r2SCAN+rVV10 and r2SCAN predicts that In₃ZnAsSe₄ [#1] (remark: signs depend on the cell's orientation) has a d11 of -0.3 pC/N, a d12 of 1.6 pC/N, a d13 of -1.9 pC/N, a d14 of 3.4 pC/N, a d15 of 1.2 pC/N and a d16 of 0.9 pC/N.
r²SCAN predicts that Al₃LaCaO₇ [#4] (remark: signs depend on the cell's orientation) has a d14 of -0.2 pC/N, a d16 of 3.4 pC/N, a d21 of 0.9 pC/N, a d22 of 2.1 pC/N, a d23 of -2.3 pC/N and a d25 of -8.1 pC/N.
r²SCAN gives VNbBaO₆ [#143] (remark: signs depend on the cell's orientation) a d11 of -5.0 pC/N, a d14 of -10.5 pC/N, a d15 of 11.3 pC/N, a d22 of 4.5 pC/N, a d31 of 0.5 pC/N and a d33 of 2.8 pC/N.
PBEsol+U gives RuCoCaO₆ [#149] (remark: signs depend on the cell's orientation) a d14 of -10.4 pC/N and a d22 of -6.1 pC/N.
r²SCAN predicts that Be₂MgSe₃ [#9] (remark: signs depend on the cell's orientation) has a d31 of -0.1 pC/N, a d32 of -0.2 pC/N, a d33 of 0.0 pC/N and a d35 of -1.5 pC/N.
PBEsol+U gives AgBiFe₂O₈ [#1] (remark: signs depend on the cell's orientation) a d11 of 5.4 pC/N, a d12 of 3.4 pC/N, a d13 of 2.2 pC/N, a d14 of 24.3 pC/N, a d15 of -3.1 pC/N and a d16 of -21.8 pC/N.
r²SCAN predicts that AgSiP [R3m] (remark: signs depend on the cell's orientation) has a d15 of -7.7 pC/N, a d22 of 0.5 pC/N, a d31 of -0.4 pC/N and a d33 of 1.0 pC/N.
r²SCAN gives Nb2Ru3Si2 [R3m] (remark: signs depend on the cell's orientation) a d15 of -5.0 pC/N, a d22 of 0.3 pC/N, a d31 of -1.2 pC/N and a d33 of 3.2 pC/N.
r2SCAN+U and HSE06 gives W₃V₅O₂₀ [#1] (remark: signs depend on the cell's orientation) a d31 of -3.8 pC/N, a d32 of 0.6 pC/N, a d33 of 3.1 pC/N, a d34 of -1.2 pC/N, a d35 of -0.2 pC/N and a d36 of 0.4 pC/N.
r2SCAN+U and HSE06 predicts that MnHfS₃O₁₂ [#161] (remark: signs depend on the cell's orientation) has a d15 of 0.3 pC/N, a d22 of 2.0 pC/N, a d31 of -0.6 pC/N and a d33 of 0.1 pC/N.
r2SCAN+rVV10 and r2SCAN predicts that Ba2TmInSe5 [Cmc21] (remark: signs depend on the cell's orientation) has a d15 of 1.2 pC/N, a d24 of 5.6 pC/N, a d31 of -1.1 pC/N, a d32 of 5.4 pC/N and a d33 of -0.5 pC/N.
r²SCAN gives BaBi2Ga2O7 [C2] (remark: signs depend on the cell's orientation) a d34 of 8.0 pC/N and a d36 of 3.1 pC/N.
r2SCAN and HSE06 predicts that EuLi₂GeS₄ [#121] (remark: signs depend on the cell's orientation) has a d14 of -0.2 pC/N and a d36 of -14.4 pC/N.
r²SCAN gives Sn₃In₄O₁₂ [#1] (remark: signs depend on the cell's orientation) a d31 of -0.1 pC/N, a d32 of 1.3 pC/N, a d33 of -1.9 pC/N, a d34 of 2.4 pC/N, a d35 of 3.7 pC/N and a d36 of 0.7 pC/N.
r²SCAN gives α-LiSiON (remark: signs depend on the cell's orientation) a d15 of 0.9 pC/N, a d24 of 2.1 pC/N, a d31 of 0.5 pC/N, a d32 of 2.4 pC/N and a d33 of -4.3 pC/N.
r²SCAN gives NaGe2N3 [Cmc21] (remark: signs depend on the cell's orientation) a d15 of 6.1 pC/N, a d24 of 0.4 pC/N, a d31 of 1.7 pC/N, a d32 of 0.5 pC/N and a d33 of -2.5 pC/N.